Calculations on fluorite-type AuGa2 (+2.4% uniaxial strain along [001], other dimensions held) with CHGNet 0.3.0 (machine-learned potential) (remark: without LO-TO splitting) yield a top optical phonon of 62 cm⁻¹. Calculations on Tl2HfBr6 [P4/mnc] with rev-vdW-DF2 yield a volume of 31.8 Å³ per atom. Calculations on AlB2As3 [I-4m2] with PBE yield a bulk modulus of 99 GPa. Calculations on PoSeS [No. 156] (gap: HSE06, wavelength: 589, thickness: 500) with r2SCAN+rVV10 with independent particles and HSE06's gap, where absorption reaches 1 per μm (remark: by direct transitions alone, 0.44 eV above the indirect gap) yield a photon energy at which absorption reaches 1 per μm of 1.48 eV. With HSE06, we obtain for KSn2S4 [No. 166] a calculated band gap of 0.00 eV. Calculations on TaNb2B6 [No. 166] with PET-OMAD-S (machine-learned potential) yield a transverse speed of sound in a polycrystal of 4.609 km/s and an elastic Debye temperature of 726.9 K. With PBEsol, we obtain for the cation-first GaIn3As4/In2PAs interface with In2PAs under +0.5% strain a size of the barrier's strain of 0.538 %. With GLLB-SC, we obtain for c-boron phosphide (+2% uniaxial strain along [111]) a calculated band gap of 1.73 eV. Measurements on unstrained BP (adamantine, F-43m) find a band gap of 2.0 eV (300 K). Calculations on NaZnP [F-43m] (carriers: holes) with a thermal average over PBEsol's bands (fitted to HSE06's, with spin-orbit coupling) yield a holes' conductivity mass on HSE06's bands of 0.726 mₑ. Calculations on SbVTe4 [No. 31] with PW91 yield a density of states within about 0.4 eV of the Fermi level of 0.698 states/eV per atom. With PBEsol, we obtain for B1 magnesium selenide a hole mass (harmonic mean over directions) of 0.344 m_e, a shear modulus (Hill average) of 44.37 GPa, a Young's modulus (Hill average) of 108.5 GPa, an elastic constant C11 of 127.3 GPa and an elastic constant C12 of 33.97 GPa. With HSE06, we obtain for Cs4Na5Sb3 [P-43m] a calculated least direct gap of 0.51 eV. With r2SCAN, we obtain for Na3Au3As2 [R-3m] a density of 7.32 g/cm³, an energy above competing phases of 22 meV/atom and a cohesive energy of 2.86 eV/atom. With phonons at Γ and the response to a field (r2SCAN+rVV10), we obtain for LiI (lithium iodide) [No. 129] (temperature: 300, bands: hse06, carriers: holes, doping: 19) a static permittivity, as AMSET was given it of 5.2 and a polar phonon's effective energy of 41 meV. With r2SCAN, we obtain for LiYPt2 [No. 225] a density of 11.29 g/cm³, a cohesive energy of 5.20 eV/atom and a states at Fermi level of 0.27 per eV per atom. With PBEsol, we obtain for YH (yttrium monohydride) [No. 164] a net moment of 0.00 μB per atom.